Computed values

cadmium telluride (space group P6_422, #181) / r2SCAN+rVV10 and r2SCAN / elastic constant C11: 68.3 GPa / elastic constant C12: 31.8 GPa / elastic constant C13: 39.6 GPa / elastic constant C33: 78.6 GPa / elastic constant C44: 19.8 GPa
InN4ReSr2 (space group P-1, #2) / r2SCAN meta-GGA / elastic constant C45: 3.8 GPa / elastic constant C46: 2.2 GPa / elastic constant C56: 2.2 GPa
Ti2FeNiSb2 (space group R3m) / r2SCAN meta-GGA / elastic constant C11: 249 GPa / elastic constant C12: 94.3 GPa / elastic constant C13: 94.9 GPa / elastic constant C33: 252 GPa / elastic constant C44: 85.0 GPa / elastic constant C14: 9.5 GPa
AlGaMg2 (space group C2/m, #12) / r2SCAN meta-GGA / elastic constant C44: 32.1 GPa / elastic constant C55: 28.9 GPa / elastic constant C66: 33.2 GPa / elastic constant C15: 6.4 GPa / elastic constant C25: 3.3 GPa / elastic constant C35: 1.9 GPa
BaMgGeS4 (space group Fdd2) / r2SCAN+rVV10 / elastic constant C11: 68.5 GPa / elastic constant C12: 26.2 GPa / elastic constant C13: 22.6 GPa / elastic constant C22: 49.3 GPa / elastic constant C23: 28.3 GPa / elastic constant C33: 78.3 GPa
C7H6ClNO4S (space group P-1, #2) / r2SCAN+rVV10 / elastic constant C11: 36.8 GPa / elastic constant C12: 16.1 GPa / elastic constant C13: 11.8 GPa / elastic constant C22: 27.3 GPa / elastic constant C23: 13.1 GPa / elastic constant C33: 19.4 GPa
C16H18S2 (space group P-1, #2) / r2SCAN+rVV10 / elastic constant C24: 0.2 GPa / elastic constant C25: 0.8 GPa / elastic constant C26: -0.9 GPa / elastic constant C34: -7.1 GPa / elastic constant C35: 6.3 GPa / elastic constant C36: -0.8 GPa
Co2Fe3O24P6V (space group P1, #1) / r2SCAN+U / elastic constant C44: 58.8 GPa / elastic constant C55: 52.0 GPa / elastic constant C66: 59.0 GPa / elastic constant C14: 7.3 GPa / elastic constant C15: 0.2 GPa / elastic constant C16: -1.8 GPa